Computed values

crystal  space group  system  experiment  method  remark  result
CrO4Ti  C2/m, monoclinic  -  -  HSE06  -  sizes of the largest moments within atomic spheres (Cr) 1.64 μB; sizes of the largest moments within atomic spheres (O) 0.14 μB
Rb3U2ZrSe6  C2/m  -  -  r2SCAN+rVV10  -  mean Bader basin volume (Rb) 27.9 Å³; mean Bader basin volume (U) 22.6 Å³; mean Bader basin volume (Zr) 15.8 Å³; mean Bader basin volume (Se) 35.9 Å³
Al4Ba3O9  P-1, triclinic  (001) slab, AlO-terminated, with 2 O beneath, from the bulk band edges  -  r2SCAN  -  surface electron affinity 1.12 eV
Cmcm Nb2B3(010) on P4/nmm NaMgAs(001)  -  -  -  r2SCAN+rVV10 with HSE06 band edges  this method failed a lab check: a barrier's change between two metals on one substrate  electron barrier -0.19 eV; hole barrier 1.95 eV
Ag4HPt  R-3m, rhombohedral  -  -  r2SCAN+D4  -  volume 15.0 Å³ per atom
CaGa2N2  R-3m  temperature: 300  -  Boltzmann equation in r2SCAN  -  mean lattice thermal conductivity at 300 K by the Boltzmann equation in r2SCAN 22.50 W/(m K); lattice thermal conductivity in its worst direction at 300 K by the Boltzmann equation in r2SCAN 20.67 W/(m K); ratio of the best direction's lattice thermal conductivity to the worst's at 300 K by the Boltzmann equation in r2SCAN 1.13; mean width of the phonons, as a share of their frequency, at 300 K by the Boltzmann equation in r2SCAN 1.22 %; share of the lattice thermal conductivity that is tunnelling between modes at 300 K by the Boltzmann equation in r2SCAN 0.73 %
C12H15ClN2O2S  P-1, triclinic  -  -  r2SCAN+rVV10  -  elastic constant (C45) -3.0 GPa; elastic constant (C46) 3.5 GPa; elastic constant (C56) -2.2 GPa
C2Mg3O7  I-42m, tetragonal  -  -  r2SCAN  -  mean Bader charge (Mg) 1.76 e; mean Bader charge (C) 2.40 e; mean Bader charge (O) -1.44 e
AuSi2Y2  C2/m, monoclinic  -  -  r2SCAN  -  states at the Fermi level per eV per atom of its element (Y 4d) 0.92; states at the Fermi level per eV per atom of its element (Au 5d) 0.10; states at the Fermi level per eV per atom of its element (Si 3p) 0.24
CsNa2FeO3  Cmcm  -  -  r2SCAN+U, by a search for non-collinear orders  -  net moment with spins free to turn 0.00 μB per formula unit
monoclinic Ga2S3  Cc  -  size of the birefringence = 0.0239 (β, monoclinic, single crystal); Ga2S3 (γ, F-43m): electronic permittivity = 5.8 (298 K, infrared reflectivity)  r2SCAN  -  electronic permittivity 5.57; ionic permittivity 3.51; refractive index 2.36; birefringence 0.044; reflectance below the gap 0.164; electronic polarisability 15.7 Å³ per formula unit
CsLiGeF6  C2  -  -  TASK  -  onset of strong absorption (10 per μm) 9.753 eV; reflectance at 589 nm 2.081 %; refractive index at 589 nm 1.337; extinction coefficient at 589 nm 0.000; refractive index at 193 nm 1.387; extinction coefficient at 193 nm 0.000